First-principles data

Compound	Space group	Method	Result
LaY2C6	C2/m	r²SCAN	second-order elastic constant C11 263 GPa; second-order elastic constant C12 41.4 GPa; second-order elastic constant C13 122 GPa; second-order elastic constant C22 165 GPa; second-order elastic constant C23 67.1 GPa; second-order elastic constant C33 143 GPa
La8Ge5Bi	I-4	r²SCAN	second-order elastic constant C16 2.8 GPa